Compound	Space group	Method	Convex hull distance ΔE_hull [meV per atom]	Cohesive energy Ec [eV/atom]	Total density of states (TDOS) at EF [per eV per atom]	Band value of the electronic specific heat coefficient [mJ/(mol K²)]	Crystal density [g/cm³]
Ag5Cl8	C2/m	r2SCAN+rVV10	30	2.62	0.44	13.4	4.51